Computed values

According to LDA, CsI (Fm-3m) has a unit cell volume (Z = 4) of 413.2 Å³.
At the PBEsol level, anatase titanium dioxide shows a cell volume V (12 atoms) of 135.5 Å³.
According to SevenNet-l3i5 (machine-learned potential), orthorhombic Zr₂Ti₂NbN₅ (Immm) has a unit cell volume of 220.2 Å³ and a number of atoms in the cell of 20.
At the r²SCAN level, RbAgHfF6 (P-31c) shows a conventional cell volume (Z = 2) of 359.3 Å³.
At the PBEsol level, monoclinic Sr₄CrFeO₆ (C2/m) (remark: not the ground state) shows a volume of the conventional unit cell of 344.3 Å³ and a number of formula units Z of 2.
At the PET-OMATPES (a learned potential that was trained on r2SCAN), at its own relaxed structure and not DFT's level, V5Si3 (I4/mcm) shows a unit cell volume (Z = 4) of 410.6 Å³ and a volume per atom of 12.83 Å³.
According to WC, tetragonal La₂Rh₄NiPdB₂ (I4/mmm) has a unit cell volume of 302.7 Å³ and a number of atoms in the cell of 20.
At the PBEsol level, rhombohedral Li₄Ta₃NbO₁₂ (R3) shows a volume of the unit cell (hexagonal axes) of 629.6 Å³ and a number of formula units Z of 3.
According to r²SCAN, tetragonal Li₂MgCdP₂ (P4̄m2) has a unit cell volume of 110.4 Å³ and a number of atoms in the cell of 6.
According to PET-MAD-S 1.6 (machine-learned potential), orthorhombic InSc₄GaN₆ (Cmmm) has a unit-cell volume (24 atoms) of 270.6 Å³ and a volume per atom of 11.27 Å³.
According to r²SCAN, orthorhombic NaRhSn (Pnma) has a cell volume V of 249.5 Å³ and a number of atoms in the cell of 12.
According to PBE, tetragonal CaPd₂Ge₂ (I4/mmm) has a volume of the unit cell of 193.0 Å³ and a number of atoms in the cell of 10.